Calculated properties

We ran DFT (r2SCAN) on Y$_2$Cu$_4$GaGe$_3$ [P-4m2, #115] (remark: metallic, and in good metals electrons carry most of the heat) and found that its K/μ is 2.16, its longitudinal sound velocity is 4.96 km s⁻¹, its transverse acoustic velocity is 2.65 km s⁻¹, its average elastic wave velocity v$_m$ is 2.96 km s⁻¹, its Debye temperature is 345 K and its minimum lattice thermal conductivity κ$_{min}$ is 0.88 W/(m K).

We ran DFT (r2SCAN) on Gd$_3$BiO$_7$ [Cmcm, #63] and found that its K/μ is 1.95, its longitudinal sound velocity is 5.55 km s⁻¹, its transverse acoustic velocity is 3.06 km s⁻¹, its average elastic wave velocity v$_m$ is 3.41 km s⁻¹, its Debye temperature is 418 K and its minimum lattice thermal conductivity κ$_{min}$ is 1.1 W/(m K).

We ran DFT (r2SCAN) on Mg$_2$NiCu$_5$ [P4/mmm, #123] (remark: metallic, and in good metals electrons carry most of the heat) and found that its K/μ is 2.67, its longitudinal sound velocity is 5.05 km s⁻¹, its transverse acoustic velocity is 2.53 km s⁻¹, its average elastic wave velocity v$_m$ is 2.83 km s⁻¹, its Debye temperature is 362 K and its minimum lattice thermal conductivity κ$_{min}$ is 1.0 W/(m K).

We ran DFT (r2SCAN) on Ti4Sn2CN [P-3m1] (remark: metallic, and in good metals electrons carry most of the heat) and found that its K/μ is 1.58, its longitudinal sound velocity is 6.40 km s⁻¹, its transverse acoustic velocity is 3.75 km s⁻¹, its average elastic wave velocity v$_m$ is 4.15 km s⁻¹, its Debye temperature is 505 K and its minimum lattice thermal conductivity κ$_{min}$ is 1.3 W/(m K).

We ran DFT (r2SCAN) on MgGa2Al2 [I4/mmm] (remark: metallic, and in good metals electrons carry most of the heat) and found that its K/μ is 3.83, its longitudinal sound velocity is 4.87 km s⁻¹, its transverse acoustic velocity is 2.14 km s⁻¹, its average elastic wave velocity v$_m$ is 2.42 km s⁻¹, its Debye temperature is 272 K and its minimum lattice thermal conductivity κ$_{min}$ is 0.73 W/(m K).

We ran DFT (r2SCAN) on Ta$_2$NbZn [P2$_1$/m, #11] (remark: metallic, and in good metals electrons carry most of the heat) and found that its K/μ is 2.90, its longitudinal sound velocity is 4.43 km s⁻¹, its transverse acoustic velocity is 2.15 km s⁻¹, its average elastic wave velocity v$_m$ is 2.42 km s⁻¹, its Debye temperature is 280 K and its minimum lattice thermal conductivity κ$_{min}$ is 0.73 W/(m K).

When ScTi2Sn [Cmcm] is calculated with DFT (r2SCAN) (remark: metallic, and in good metals electrons carry most of the heat), the K/μ is 1.74, the longitudinal sound velocity is 5.60 km s⁻¹, the transverse acoustic velocity is 3.19 km s⁻¹, the average elastic wave velocity v$_m$ is 3.55 km s⁻¹, the Debye temperature is 386 K and the minimum lattice thermal conductivity κ$_{min}$ is 0.89 W/(m K).

When Ca2MgAg5 [I4/mmm] is calculated with DFT (r2SCAN) (remark: metallic, and in good metals electrons carry most of the heat), the K/μ is 2.56, the longitudinal sound velocity is 3.69 km s⁻¹, the transverse acoustic velocity is 1.87 km s⁻¹, the average elastic wave velocity v$_m$ is 2.09 km s⁻¹, the Debye temperature is 225 K and the minimum lattice thermal conductivity κ$_{min}$ is 0.54 W/(m K).

When V2MnGa [Immm] is calculated with DFT (r2SCAN) (remark: metallic, and in good metals electrons carry most of the heat), the K/μ is 1.48, the longitudinal sound velocity is 5.33 km s⁻¹, the transverse acoustic velocity is 3.17 km s⁻¹, the average elastic wave velocity v$_m$ is 3.51 km s⁻¹, the Debye temperature is 436 K and the minimum lattice thermal conductivity κ$_{min}$ is 1.1 W/(m K).

When LaIrSb$_2$ [Cmmm, #65] is calculated with r2SCAN+rVV10 (remark: metallic, and in good metals electrons carry most of the heat), the K/μ is 2.31, the longitudinal sound velocity is 3.99 km s⁻¹, the transverse acoustic velocity is 2.09 km s⁻¹, the average elastic wave velocity v$_m$ is 2.34 km s⁻¹, the Debye temperature is 238 K and the minimum lattice thermal conductivity κ$_{min}$ is 0.53 W/(m K).

When C$_{22}$H$_{18}$N$_4$O$_4$ [P-1, #2] is calculated with r2SCAN+rVV10, the K/μ is 2.38, the longitudinal sound velocity is 4.18 km s⁻¹, the transverse acoustic velocity is 2.17 km s⁻¹, the average elastic wave velocity v$_m$ is 2.43 km s⁻¹, the Debye temperature is 349 K and the minimum lattice thermal conductivity κ$_{min}$ is 1.1 W/(m K).

We ran DFT (r2SCAN) on Mg2FeRh4Ge [P4/mmm] (remark: metallic, and in good metals electrons carry most of the heat) and found that its K/μ is 1.94, its longitudinal sound velocity is 5.85 km s⁻¹, its transverse acoustic velocity is 3.23 km s⁻¹, its average elastic wave velocity v$_m$ is 3.60 km s⁻¹, its Debye temperature is 446 K and its minimum lattice thermal conductivity κ$_{min}$ is 1.2 W/(m K).

When CaMg$_8$Ga$_4$ [I4/mmm, #139] is calculated with DFT (r2SCAN) (remark: metallic, and in good metals electrons carry most of the heat), the K/μ is 1.79, the longitudinal sound velocity is 5.12 km s⁻¹, the transverse acoustic velocity is 2.90 km s⁻¹, the average elastic wave velocity v$_m$ is 3.22 km s⁻¹, the Debye temperature is 348 K and the minimum lattice thermal conductivity κ$_{min}$ is 0.80 W/(m K).

When Ga2Te3 [Cc] is calculated with r2SCAN+rVV10, the K/μ is 1.56, the longitudinal sound velocity is 3.21 km s⁻¹, the transverse acoustic velocity is 1.89 km s⁻¹, the average elastic wave velocity v$_m$ is 2.09 km s⁻¹, the Debye temperature is 198 K and the minimum lattice thermal conductivity κ$_{min}$ is 0.39 W/(m K). Measurements on Ga2Te3 (zinc-blende, F-43m) find a Debye temperature of 245 K (polycrystal, from elastic constants, sound velocities).

When aragonite-type EuCO$_3$ is calculated with DFT (r2SCAN), the K/μ is 2.08, the longitudinal sound velocity is 4.46 km s⁻¹, the transverse acoustic velocity is 2.41 km s⁻¹, the average elastic wave velocity v$_m$ is 2.69 km s⁻¹, the Debye temperature is 342 K and the minimum lattice thermal conductivity κ$_{min}$ is 0.94 W/(m K).

When Y$_2$NbCo$_2$ [Immm, #71] is calculated with DFT (r2SCAN) (remark: metallic, and in good metals electrons carry most of the heat), the K/μ is 2.83, the longitudinal sound velocity is 4.53 km s⁻¹, the transverse acoustic velocity is 2.22 km s⁻¹, the average elastic wave velocity v$_m$ is 2.49 km s⁻¹, the Debye temperature is 276 K and the minimum lattice thermal conductivity κ$_{min}$ is 0.69 W/(m K).

We ran DFT (r2SCAN) on SrCu$_2$Si [R-3m, #166] (remark: metallic, and in good metals electrons carry most of the heat) and found that its K/μ is 1.87, its longitudinal sound velocity is 4.82 km s⁻¹, its transverse acoustic velocity is 2.69 km s⁻¹, its average elastic wave velocity v$_m$ is 3.00 km s⁻¹, its Debye temperature is 331 K and its minimum lattice thermal conductivity κ$_{min}$ is 0.78 W/(m K).

We ran DFT (r2SCAN) on EuC$_2$O$_2$N$_2$ [R3c, #161] and found that its K/μ is 4.85, its longitudinal sound velocity is 4.09 km s⁻¹, its transverse acoustic velocity is 1.64 km s⁻¹, its average elastic wave velocity v$_m$ is 1.86 km s⁻¹, its Debye temperature is 243 K and its minimum lattice thermal conductivity κ$_{min}$ is 0.79 W/(m K).

When BaRhZnGa [R3m, #160] is calculated with DFT (r2SCAN) (remark: metallic, and in good metals electrons carry most of the heat), the K/μ is 3.07, the longitudinal sound velocity is 3.69 km s⁻¹, the transverse acoustic velocity is 1.76 km s⁻¹, the average elastic wave velocity v$_m$ is 1.98 km s⁻¹, the Debye temperature is 205 K and the minimum lattice thermal conductivity κ$_{min}$ is 0.48 W/(m K).

We ran r2SCAN+rVV10 on InAl$_2$As$_3$ [Cc, #9] and found that its K/μ is 1.84, its longitudinal sound velocity is 5.24 km s⁻¹, its transverse acoustic velocity is 2.94 km s⁻¹, its average elastic wave velocity v$_m$ is 3.27 km s⁻¹, its Debye temperature is 336 K and its minimum lattice thermal conductivity κ$_{min}$ is 0.74 W/(m K).

We ran r2SCAN+rVV10 on alpha-HfNBr and found that its K/μ is 1.39, its longitudinal sound velocity is 3.53 km s⁻¹, its transverse acoustic velocity is 2.14 km s⁻¹, its average elastic wave velocity v$_m$ is 2.36 km s⁻¹, its Debye temperature is 255 K and its minimum lattice thermal conductivity κ$_{min}$ is 0.57 W/(m K).

When YVPt$_6$ [P4/mmm, #123] is calculated with DFT (r2SCAN) (remark: metallic, and in good metals electrons carry most of the heat), the K/μ is 2.40, the longitudinal sound velocity is 4.43 km s⁻¹, the transverse acoustic velocity is 2.29 km s⁻¹, the average elastic wave velocity v$_m$ is 2.57 km s⁻¹, the Debye temperature is 303 K and the minimum lattice thermal conductivity κ$_{min}$ is 0.79 W/(m K).

We ran DFT (r2SCAN) on BaAs$_2$O$_6$ [C2/c, #15] and found that its K/μ is 1.90, its longitudinal sound velocity is 4.87 km s⁻¹, its transverse acoustic velocity is 2.71 km s⁻¹, its average elastic wave velocity v$_m$ is 3.02 km s⁻¹, its Debye temperature is 371 K and its minimum lattice thermal conductivity κ$_{min}$ is 0.97 W/(m K).

We ran r2SCAN+U+rVV10 on CoRe$_2$O$_8$·4H$_2$O [P-1, #2] and found that its K/μ is 1.94, its longitudinal sound velocity is 3.00 km s⁻¹, its transverse acoustic velocity is 1.66 km s⁻¹, its average elastic wave velocity v$_m$ is 1.85 km s⁻¹, its Debye temperature is 248 K and its minimum lattice thermal conductivity κ$_{min}$ is 0.71 W/(m K).